{"compound": "(101) ordered Ba0.5Sr0.5HfO3 surface", "space_group": "I-42m, No. 121", "system": "terminated by a half layer of BaO over O, from the bulk band edges", "method": "HSE06", "surface IP [eV]": 6.92}
{"compound": "Nb2W4Mo3", "space_group": "P-3m1", "method": "BLYP", "near-Fermi-level density of states (DOS, window half-width ≈ 0.4 eV) [states/eV per atom]": 0.514}